Crystal  Symmetry  System  Theory  Remark  Result
HgGeS  P3m1  holes  HSE06 + SOC  -  600 K Seebeck coefficient when doped to 1e+18 carriers per cubic centimeter 697 μV K⁻¹; 600 K Seebeck coefficient when doped to 1e+19 carriers per cubic centimeter 499 μV K⁻¹; 600 K Seebeck coefficient when doped to 1e+20 carriers per cubic centimeter 302 μV K⁻¹; 600 K Seebeck coefficient when doped to 1e+21 carriers per cubic centimeter 122 μV K⁻¹
Ta4Pt  I4/m  neutral antisite tantalum on the platinum sublattice, 25-atom cell, Ta-rich  r²SCAN  -  E_form -0.21 eV
LiRaAgAs2  I-4m2  -  r²SCAN  -  heat of formation -0.76 eV atom⁻¹
KNaMoBr6  P-31c  -  r2SCAN+U+rVV10  -  n-type DOS effective mass 0.91 m₀; effective density of states in the conduction band at room temperature 2.2e+19 per cm³; E(next same-spin CB) − E(lowest CB) 0.03 eV; energy separation to the opposite-spin conduction band minimum 1.55 eV; m_h 2.9 m₀; hole density-of-states effective mass 3.2 m₀
La2O2(O2)  C2/m  -  HSE06  -  theoretical band gap 4.52 eV
C18H6F6N2O4  P21/c  S on F's site, site 4e at 0.33 0.02 0.72, in equilibrium with the phases into which the crystal would decompose  r2SCAN+rVV10 with HSE06 band edges  further charges may be stable  defect formation energy at the valence band maximum (q = 0) 1.81 eV; defect formation energy at the valence band maximum (q = -1) 3.64 eV
Pd6AuAl2  Fmmm  -  r2SCAN+rVV10  -  volume 14.7 Å³/atom
Cs4AmF10  C2/m  -  r²SCAN  -  theoretical band gap 1.02 eV